compound	symmetry	method	result
potassium peroxide	Cmce	DFT (r2SCAN)	rms displacement along one axis at 298 K (K) 0.125 Å; rms displacement along one axis at 298 K (O) 0.121 Å
CsLiNpBr6	P-31c	r2SCAN+U	magnetisation 0.096 T